First-principles data

HSE12s predicts that a (110) film of TiPt2Al (about 8 Å thick, with Sn for the outermost Al) has a theoretical Eg of 0.00 eV.

MACE-MPA-0 (machine-learned potential) gives Ba2Al2O5 (space group P4/mmm) (remark: without LO-TO splitting) a highest Γ-point phonon frequency of 759 cm⁻¹.